{"compound": "Ta3C", "space_group": "R-3m", "method": "r²SCAN", "interband ε2 (0.5 eV)": 60, "interband ε2 (0.75 eV)": 64, "interband ε2 (1 eV)": 40, "interband ε2 (1.25 eV)": 31, "interband ε2 (1.5 eV)": 25, "interband ε2 (2 eV)": 18}
{"compound": "Ge4Se7F2", "space_group": "C222_1, orthorhombic", "method": "G0W0 from r2SCAN", "computed band gap by G0W0 [eV]": 3.02}
{"compound": "intermetallic YMg3Au2", "space_group": "Pmc2_1, orthorhombic", "method": "r²SCAN", "computed band gap [eV]": 0.00}
{"compound": "Cs(NH3)OH", "space_group": "P21/c", "system": "(011) surface, ending in H over 2 H (out of 3 H), H (out of 3 H) and NO, from the bulk band edges", "method": "HSE", "surface ionization energy [eV]": 5.31}